MgZnSi2O6 (R3) by SevenNet-l3i5 (machine-learned potential) => conventional cell volume (hexagonal axes) 275.6 Å³, number of atoms in the cell 30
W2Ni3Si Laves phase by r2SCAN => volume of the conventional unit cell 144.2 Å³, number of formula units Z 2
Sc2Fe3Si3 (Cmcm) by r2SCAN => unit cell volume (Z = 4) 470.1 Å³, volume per atom 14.69 Å³
K4BrF3 (Pm-3m) by PBEsol => cell volume 196.0 Å³, number of atoms in the cell 8
HfPdGe (P63mc) by r2SCAN => unit cell volume 104.6 Å³, number of formula units Z 2
half-Heusler LiCdP (F-43m) by r2SCAN => unit cell volume (12 atoms) 226.4 Å³, volume per atom 18.87 Å³
SbF3 (Ama2) by PBEsol => conventional cell volume (Z = 4) 260.5 Å³, volume per atom 16.28 Å³
Sn3Ge3N8 (Pm) by PBEsol => cell volume 198.8 Å³, number of atoms in the cell 14
Rb2O6IBr (R3m) by LDA => unit cell volume (hexagonal axes) 489.3 Å³, number of atoms in the cell 30
PdIrSi (P-62m) by PBE => cell volume V 130.0 Å³, number of atoms in the cell 9
WMoIrAl (F-43m) by HSE06 => volume of the conventional unit cell 235.1 Å³, number of atoms in the cell 16
K3PtH6 (R-3m) by r2SCAN => unit cell volume (hexagonal axes) 530.4 Å³, number of atoms in the cell 30
NiPS3 (C2/m) by PBE+D3(BJ) => volume of the conventional unit cell (20 atoms) 352.8 Å³, volume per atom 17.64 Å³
Na7BaUP (P4/nmm) by r2SCAN => volume of the unit cell 741.4 Å³, number of formula units Z 2
LaRuPtGe2 (P4/nmm) by r2SCAN => cell volume V 190.0 Å³, number of atoms in the cell 10
Cu4AuZn (C2/m) by r2SCAN => unit cell volume 154.2 Å³, number of atoms in the cell 12
B2 YZn (Pm-3m) by r2SCAN => cell volume (2 atoms) 45.26 Å³, volume per atom 22.63 Å³
Sc3GaN4 (C2/c) by PET-MAD-S 1.6 (machine-learned potential) => unit-cell volume 348.6 Å³, number of formula units Z 4
SrYAgSe3 (Cmcm) by MACE-MPA-0 (machine-learned potential) => unit cell volume 624.6 Å³, number of atoms in the cell 24
LiCu3O3 (P4/mmm) by r2SCAN => unit cell volume 137.9 Å³, number of formula units Z 2
Rb4WRe2O12 (C2) by r2SCAN => volume of the unit cell 3171 Å³, number of atoms in the cell 152, volume per atom 20.86 Å³
CsZr2As3 (R-3m) by r2SCAN => unit-cell volume (hexagonal axes, 18 atoms) 471.8 Å³
Pb5S2Se3 (R-3m) by PBEsol => volume of the unit cell (hexagonal axes) 818.5 Å³, number of atoms in the cell 30
Tl2CuCl3F (Immm) by r²SCAN+U => cell volume 337.4 Å³, number of atoms in the cell 14
Sr4Cu3In2P5 (P-6m2) by HSE06 => volume of the unit cell (Z = 1) 319.8 Å³
MnFeCoGa (Pmmm) by r2SCAN => volume of the conventional unit cell (Z = 1) 49.60 Å³
CsRb4I2Cl3 (Immm) by r2SCAN => cell volume V (20 atoms) 867.2 Å³
BaZnBi2 (I4/mmm) by PBEsol => conventional cell volume 490.7 Å³, number of atoms in the cell 16, volume per atom 30.67 Å³
Tl3SbS3 (R3m) by r2SCAN => unit cell volume (hexagonal axes, Z = 3) 609.6 Å³
reidite-type HfSiO4 by LDA => volume of the unit cell 226.1 Å³, number of atoms in the cell 24, volume per atom 9.420 Å³
HfPtSi (F-43m) by rVV10 => cell volume V (Z = 4) 232.8 Å³, volume per atom 19.40 Å³
Ba2NiBiO6 (I4/mmm) by r2SCAN => volume of the conventional unit cell 273.2 Å³, number of atoms in the cell 20